Simulation summary

According to DFT (r2SCAN), C3Fe2Y2 (C2/m, #12) has an energy above hull of 103 meV/atom, a cohesive energy of 6.00 eV/atom, a states at Fermi level of 0.40 per eV per atom, an unenhanced Sommerfeld coefficient of 6.58 mJ/(mol K²) and a density of 5.86 g/cm³.
According to DFT (r2SCAN), Y4PdAg2Al (R-3m) has an energy above hull of 12 meV/atom, a cohesive energy of 4.24 eV/atom, a states at Fermi level of 0.65 per eV per atom, an unenhanced Sommerfeld coefficient of 12.16 mJ/(mol K²) and a density of 6.30 g/cm³.
According to DFT (r2SCAN), Ti2Fe2Ir2InGa (P-4m2) has an energy above hull of 97 meV/atom, a cohesive energy of 5.25 eV/atom, a states at Fermi level of 0.34 per eV per atom, an unenhanced Sommerfeld coefficient of 6.48 mJ/(mol K²), a density of 11.03 g/cm³ and a formation energy with spin-orbit coupling of -0.470 eV/atom.
At the DFT (r2SCAN) level, Au2CaGaZn2 (P-3m1, #164) shows an energy above hull of 89 meV/atom, a cohesive energy of 2.87 eV/atom, a states at Fermi level of 0.32 per eV per atom, an unenhanced Sommerfeld coefficient of 4.56 mJ/(mol K²), a density of 9.21 g/cm³ and a formation energy with spin-orbit coupling of -0.432 eV/atom.